NbRuZn2 (P4/mmm) was studied in HSE06, where its theoretical band gap equals 0.00 eV.
Within r2SCAN+rVV10, C20H20CuF6N4P (I-4) is found to have a theoretical band gap of 2.08 eV.
CaB4 (P4/mbm) was studied in r²SCAN, where its mean Ca Bader volume equals 12.2 Å^3 and its mean B Bader volume equals 10.0 Å^3.
Within HSE06, IrNi2Ge4 (R-3m) is found to have an average DOS within approximately ±0.2 eV of the Fermi level of 0.262 states/eV per atom.
hexagonal Mn-Cu-Ga compound MnCuGa (P6_3/mmc) was studied in HSEsol, where its net spin magnetic moment per cell equals 45.34 μ_B and its largest local magnetic moment (spin contribution) equals 3.972 μ_B.
Within MACE-MPA-0 (machine-learned potential), Zr2CuAs4 (P-4m2) (+1.5% biaxial strain in the (001) plane, other dimensions held) is found to have a strain energy of 7.248 meV per atom and a mean in-plane normal stress in the tension-positive convention of 3.994 GPa.
hexagonal KClO3 (P-6) (treated as non-magnetic) was studied in r²SCAN, where its ΔE_f equals -0.80 eV atom⁻¹. As measured, KClO3 (P21/m) has a formation enthalpy of -391 kJ/mol (298 K).
monoclinic As2P (C2/m) (at T = 600 K) was studied in r2SCAN+rVV10, where its frequency below which phonons contribute 50% of κ_L equals 53 cm-1 and its frequency below which phonons contribute 90% of κ_L equals 124 cm-1.
orthorhombic Sc-Hf-Pd compound ScHf2Pd3 (Imma) was studied in r²SCAN, where its Sc 3d partial density of states at the Fermi level per eV per Sc atom equals 1.12, its Hf 5d partial density of states at the Fermi level per eV per Hf atom equals 1.01 and its Pd 4d partial density of states at the Fermi level per eV per Pd atom equals 0.23.
Within r2SCAN+rVV10, the TiSi2(010) [Cmcm]/tetragonal AlGaAs2(001) [zincblende (100)] interface (remark: this method failed a lab check: work of separation) is found to have an interfacial work of separation of 1.85 J/m^2.
Within r2SCAN + SOC, RbLa2CuSe4 (Cmcm) is found to have a magnitude of the valence-band spin splitting of 0.00 meV, a valence-band spin-splitting coefficient α of 0.00 eV Å, a spin-orbit-induced spin splitting in the conduction band of 0.00 meV and a conduction-band spin-splitting constant α of 0.00 eV Å.
1L-HfSSe/1L-arsenene was studied in r2SCAN+rVV10 with HSE06 band edges (remark: this method failed a lab check: barrier for holes), where its E_v(arsenene) - E_v(HfSSe) equals 0.452 eV.
rhombohedral magnesium rhodium antimonide Mg3Rh2Sb4 (R3) was studied in r2SCAN+rVV10, where its volumetric mass density equals 6.30 g/cc, its energy above the lowest-energy combination of other phases equals 105 meV per atom, its atomisation energy per atom equals 3.58 eV atom⁻¹ and its density of states at the Fermi energy equals 0.57 per eV per atom.
NaMgVCl6 (P-31c) was studied in HSE06, where its theoretical band gap equals 2.86 eV.
Within r²SCAN, the complex formed by substitutional N on the O site and substitutional N on the O site in monoclinic indium gallium zinc oxide InGaZnO4 (P2/m) (ordered alloy structure) is found to have a binding energy of the complex (N_O′ + N_O^{×} ⇌ (N_O–N_O)′, positive if bound) of 0.01 eV and a binding energy of the complex (N_O′ + N_O′ ⇌ (N_O–N_O)′′, positive if bound) of -0.20 eV.
Within Boltzmann equation in r2SCAN, with V's mass set to 24.3, monoclinic magnesium vanadium oxide Mg4VO5 (C2/m) (temperature: 300, mass of: V, mass: 24.3) (remark: without scattering by spins) is found to have a r2SCAN lattice thermal conductivity κ_lat in the b direction at 300 K from the Boltzmann transport equation with one element's mass altered of 35.53 W m-1 K-1 and a c-axis lattice thermal conductivity at 300 K from the Boltzmann transport equation in r2SCAN with the atomic mass of one element altered of 28.94 W m-1 K-1.
Within r²SCAN, orthorhombic yttrium zinc silicide Y3Zn3Si (Imm2) is found to have a bulk modulus of 72 GPa.
tetragonal hafnium silicide Hf2Si (I4/mcm) was studied in LDA, where its ΔE_f equals -0.79 eV atom⁻¹. When it is measured, the formation enthalpy is -190 kJ/mol (298 K).
hexagonal Au-Zn compound AuZn5 (P-62m) was studied in HSE06 (remark: doubtful: it includes the strain energy of another functional's geometry), where its energy per atom referenced to the Cmmm structure equals -59.16 meV per atom.
Within r²SCAN, Cu5O2(SeO3)2Cl2 (P21/c) is found to have a separation of the two highest valence bands in the VBM spin channel of 0.08 eV.
tetragonal Y-Ag-Ga compound Y5Ag4Ga (P4/mmm) was studied in r²SCAN (remark: metallic, and in good metals electrons carry most of the heat), where its bulk-to-shear modulus ratio equals 2.27, its P-wave velocity V_P equals 4.15 km/s, its transverse wave speed c_T equals 2.19 km/s, its v_m equals 2.44 km/s, its T_D equals 254 K and its amorphous limit of the lattice thermal conductivity equals 0.58 W m-1 K-1.
Within r²SCAN, rhombohedral calcium tin oxide Ca3SnO4 (R3m) is found to have an average volume per atom of 14.6 Å3/atom.
rhombohedral indium gallium oxide InGaO3 (R32) was studied in r²SCAN, where its frequency of the lowest Γ-point optical mode (negative values denote imaginary frequencies) equals 134.3 cm-1, its average lattice thermal conductivity at 300 K equals 9.014 W m-1 K-1, its κ_L perpendicular to c at 300 K equals 9.267 W m-1 K-1, its κ_L along the c axis at 300 K equals 8.508 W m-1 K-1 and its average lattice thermal conductivity of the isotopically pure crystal at 300 K equals 9.035 W m-1 K-1.
orthorhombic cobalt oxide CoO2 (Pnma) was studied in r2SCAN+U shifted to the HSE06 gap, where its static refractive index n(0) equals 3.14, its ion-clamped dielectric constant equals 9.85, its refractive index at 589 nm equals 3.99, its long-wavelength birefringence equals 0.064, its birefringence at 589 nm equals 0.353 and its E_onset (direct absorption, α = 1/μm) equals 1.83 eV.
Within r²SCAN, tetragonal La-Zn-Ga-Sn compound La2Zn3Ga4Sn (P-4m2) is found to have a reflectivity at 450 nm of 61 %, a reflectivity at 550 nm of 59 %, a reflectivity at 633 nm of 61 % and a reflectivity at 650 nm of 61 %.
monoclinic Cs3NpO4(OH)2·3H2O (C2/c) was studied in r²SCAN, where its bulk modulus equals 26 GPa.
Within r2SCAN+rVV10, monoclinic cadmium indium selenide Cd2In2Se5 (C2) is found to have a shear elastic modulus of 15 GPa and an elastic modulus of 40 GPa.
Within r²SCAN, tetragonal Ba-Ag-Au-Sn compound BaAgAuSn2 (I-4m2) is found to have a Ba 5d partial density of states at the Fermi level per eV per Ba atom of 0.40, an Ag 4d partial density of states at the Fermi level per eV per Ag atom of 0.064, an Au 5d partial density of states at the Fermi level per eV per Au atom of 0.092, a Sn 5s partial density of states at the Fermi level per eV per Sn atom of 0.045 and a Sn 5p partial density of states at the Fermi level per eV per Sn atom of 0.46.
Within HSE06, substitutional Be on the Ti site in anatase TiO2 (I4_1/amd) (remark: further charges may be stable) is found to have a (+/2−) transition level above the valence band of 1.69 eV and a (+/2−) transition level below the conduction band of 1.98 eV.
A (1 0 0)-oriented surface of orthorhombic tantalum gallium carbide Ta4Ga2C (Pbam) (t_film = 7.2 Å) was studied in r²SCAN, where its average DOS within approximately ±0.2 eV of the Fermi level equals 0.576 states/eV per atom.
Nb4AuC2 (Cmcm) was studied in r²SCAN, where its unscreened Drude plasma energy equals 2.78 eV, its lowest of the three principal unscreened plasma energies equals 1.90 eV, its lowest plasmon frequency equals 17.88 eV, its absorptance averaged over the solar spectrum in the opaque limit equals 43 %, its daylight transmission at 10 nm thickness equals 23 % and its spectral width of the indefinite-permittivity range equals 0.00 eV.
Within PET-OMat-S (machine-learned potential), orthorhombic Rh-Pt-Al compound Rh3PtAl4 (Pmmm) (remark: without LO-TO splitting) is found to have a highest Γ-point phonon frequency of 319 cm-1.